According to r²SCAN, MgNi11 (C2/m) has a smallest nickel–nickel separation d_min of 2.44 Å and a shortest Mg–Ni distance of 2.49 Å.
According to r2SCAN+U, Eu2GdUO6 (#225) has a shortest U–O distance of 2.13 Å, a shortest Gd–O distance of 2.23 Å and a shortest Eu–O distance of 3.08 Å.
At the r2SCAN+rVV10 level, La2Nd2H (#123) shows a shortest Nd–H distance of 2.59 Å, a shortest La–H distance of 2.62 Å and a shortest La–Nd distance of 3.69 Å.
At the r²SCAN level, V4AuGaN2 (#187) shows a shortest V–N distance of 1.99 Å, a shortest V–Ga distance of 2.70 Å and a shortest V–Au distance of 2.81 Å.
According to r²SCAN, MnRhGe (#189) has a shortest Rh–Ge distance of 2.46 Å and a shortest Mn–Ge distance of 2.66 Å.
According to r2SCAN+U, Ba(VO)2(AsO4)2 (#9) has a shortest V–O distance of 1.59 Å, a shortest As–O distance of 1.67 Å and a shortest Ba–O distance of 2.62 Å.
At the r2SCAN+rVV10 level, Mg2Ga2Te2S3 (#164) shows a shortest Ga–S distance of 2.19 Å, a shortest Mg–S distance of 2.59 Å and a shortest Ga–Te distance of 2.62 Å.
According to r²SCAN, MgNiGa (#74) has a shortest Ni–Ga distance of 2.46 Å and a shortest Mg–Ni distance of 2.77 Å.
According to r2SCAN+rVV10, RaThSb2 (#166) has a shortest Th–Sb distance of 3.21 Å and a shortest Ra–Sb distance of 3.60 Å.
At the r²SCAN level, YIr3Si2 (#74) shows a shortest Ir–Si distance of 2.41 Å and a shortest Y–Ir distance of 3.10 Å.
At the r²SCAN level, Mn2Pt9Sn (#123) shows a shortest Mn–Pt distance of 2.76 Å, a smallest platinum–platinum separation d_min of 2.76 Å and a shortest Pt–Sn distance of 2.79 Å.
At the r²SCAN level, CaLaZn4 (#216) shows a smallest zinc–zinc separation d_min of 2.77 Å, a shortest La–Zn distance of 3.26 Å and a shortest Ca–Zn distance of 3.27 Å.
According to r2SCAN+rVV10, FeSc4Br5 (P42/nnm) has a shortest Fe–Sc distance of 2.43 Å and a shortest Sc–Br distance of 2.73 Å.
According to r²SCAN, Rb3Mg2SnF9 (#164) has a shortest Mg–F distance of 1.99 Å, a shortest Sn–F distance of 2.35 Å and a shortest Rb–F distance of 2.95 Å.
At the r²SCAN level, CaY2Rh9 (#166) shows a smallest rhodium–rhodium separation d_min of 2.60 Å, a shortest Y–Rh distance of 2.99 Å and a shortest Ca–Rh distance of 3.03 Å.
According to r2SCAN+U, FeHPO4 (Pnma) has a shortest H–O distance of 1.21 Å, a shortest P–O distance of 1.50 Å and a shortest Fe–O distance of 1.91 Å.
At the r²SCAN level, Co2ZnGa5 (#84) shows a shortest Co–Ga distance of 2.31 Å and a shortest Co–Zn distance of 2.40 Å.
According to r2SCAN+rVV10, CsAg2BiS3 (P21/c) has a shortest Ag–S distance of 2.39 Å, a shortest Bi–S distance of 2.74 Å and a shortest Cs–S distance of 3.51 Å.
According to r2SCAN+rVV10, C14H18ClCuN4S2 (#2) has a shortest H–Cl distance of 2.25 Å.
According to r2SCAN+rVV10, Ba3Bi2F (#63) has a shortest Ba–F distance of 2.59 Å and a shortest Ba–Bi distance of 3.56 Å.
According to r²SCAN, MgTi2Pt3 (#123) has a shortest Ti–Pt distance of 2.73 Å and a shortest Mg–Pt distance of 2.78 Å.
According to r²SCAN, MgIrPtIn (F-43m) has a shortest Ir–In distance of 2.76 Å, a shortest Mg–Ir distance of 2.76 Å and a shortest Mg–Pt distance of 2.76 Å.
According to r2SCAN+rVV10, Cs3Ca2CdCl9 (#164) has a shortest Cd–Cl distance of 2.61 Å, a shortest Ca–Cl distance of 2.68 Å and a shortest Cs–Cl distance of 3.74 Å.
At the r²SCAN level, Pt3Cu4 (#148) shows a smallest copper–copper separation d_min of 2.49 Å and a shortest Pt–Cu distance of 2.57 Å.
At the r2SCAN+rVV10 level, KPaPd2Sb2 (#164) shows a shortest Pd–Sb distance of 2.65 Å, a shortest Pa–Pd distance of 3.05 Å and a shortest K–Sb distance of 3.58 Å.
At the r²SCAN level, Sc8C3P2 (#12) shows a shortest Sc–C distance of 2.24 Å and a shortest Sc–P distance of 2.62 Å.
According to r²SCAN, V6MnGa (#200) has a smallest vanadium–vanadium separation d_min of 2.30 Å, a shortest V–Mn distance of 2.63 Å and a shortest V–Ga distance of 2.66 Å.
According to r²SCAN, CaLaGa2 (#123) has a shortest Ca–Ga distance of 3.15 Å and a shortest La–Ga distance of 3.28 Å.
At the r2SCAN+rVV10 level, Ca4As2Se (#227) shows a shortest Ca–As distance of 2.90 Å and a shortest Ca–Se distance of 2.92 Å.
At the r²SCAN level, Fr3NpF7 (#8) shows a shortest Np–F distance of 2.21 Å and a shortest Fr–F distance of 2.97 Å.
According to r2SCAN+U, CoFeSb4O12 (#65) has a shortest Sb–O distance of 1.98 Å, a shortest Co–O distance of 2.05 Å and a shortest Fe–O distance of 2.07 Å.
According to r2SCAN+rVV10, KSrPTe4 (#11) has a shortest P–Te distance of 2.45 Å, a shortest Sr–Te distance of 3.33 Å and a shortest K–Te distance of 3.56 Å.